Computed values

With PBE, we obtain for the (11-20) surface plane of silver gallium oxide in P3m1, No. 156 (t_film = 4.8 Å) (remark: doubtful: the cells may differ in a second way, such as a distortion that only some of them made, so their differences needn't come from the stated change) a surface energy per unit area of 0.16 J m⁻².
With PBE, we obtain for the (0001) surface plane of intermetallic BaCu2Ga in R-3m, No. 166 (a different cut) a surface energy per unit area of 0.68 J m⁻².